Computed values

Li4VBr6F in Cm by r2SCAN+U+rVV10 -> θCW -1.0 K
CrPd2Zn in Fmmm by PBEsol -> bulk modulus 161 GPa
YAu3Sc2O6 in P63/mcm by HSE06 -> calculated band gap 3.2 eV
SrGa2Se4 in I422 by r2SCAN+rVV10 shifted to the HSE06 gap -> refractive index for 589 nm light polarised normal to the c axis 2.48, n (E ∥ c, λ = 589 nm) 2.72
CuAg4Au4 in I4/mmm by r²SCAN -> bare plasma frequency ωpl 7.57 eV, Fermi velocity vF (rms) 11.9 ×10⁵ m/s, product of resistivity and mean free path 10.6 ×10⁻¹⁶ Ω m², ωp,min 7.35 eV, highest plasma frequency ωp in any direction 7.68 eV, resistivity–mean free path product along the best axis 10.4 ×10⁻¹⁶ Ω m²
TmRuGe in Pnma by r²SCAN -> electron-phonon coupling strength 0.60, partial λ of the lowest three phonon branches relative to λ_tot 17 %, superconducting critical temperature Tc in the absence of 4f moments 2.3 K, superconducting critical temperature Tc in anisotropic theory with 4f magnetism ignored 2.4 K, McMillan Tc neglecting 4f magnetic moments 2.5 K, superconducting transition temperature from the Allen–Dynes equation without 4f moments 2.6 K
AlRhF6 in R-3, electrons by r2SCAN with spin–orbit coupling (remark: The electrons are so heavy that they may hop rather than move in bands, which the calculation assumes) -> thermopower at room temperature for a doping level of 1e+18 cm⁻³ -793 uV/K, thermopower at room temperature for a doping level of 1e+19 cm⁻³ -594 uV/K, thermopower at room temperature for a doping level of 1e+20 cm⁻³ -396 uV/K, thermopower at room temperature for a doping level of 1e+21 cm⁻³ -202 uV/K
Am2(CO3)2(C2O4)·2H2O in Amm2 by r²SCAN -> me* (DOS) 7.3 mₑ, effective density of states in the conduction band at room temperature 4.9e+20 per cm³, energy of the next same-spin conduction band above the lowest conduction band 0.00 eV, absolute energy difference between the majority- and minority-spin conduction band edges 1.73 eV, hole effective mass 15 mₑ, valence band DOS mass 6.2 mₑ
anorthite (CaAl2Si2O8) in P-1 by r²SCAN -> εs 7; vs experimental value: static permittivity = 7.4 (anorthite, ceramic, microwave frequency)
CH4BaN6O4 in P-1 by r2SCAN+rVV10 -> EFG Vzz (Ba) 6.60 ×10²¹ V/m², Ba-site field-gradient asymmetry parameter 0.28, modulus of the barium nuclear quadrupole coupling e²Qq/h 37.7 MHz, maximum barium nuclear quadrupole resonance (NQR) frequency 19.1 MHz, EFG Vzz (C) 0.88 ×10²¹ V/m², C-site field-gradient asymmetry parameter 0.81
NiAuGa in C2/m by r²SCAN -> ε2^inter(0.5 eV) 88, ε2^inter(0.75 eV) 52, ε2^inter(1 eV) 40, ε2^inter(1.25 eV) 46, ε2^inter(1.5 eV) 38, ε2^inter(2 eV) 17
BaAu2Ga2Sn in P-3m1 by r²SCAN -> (ρλ)_max (worst transport axis) 42.3 ×10⁻¹⁶ Ω m²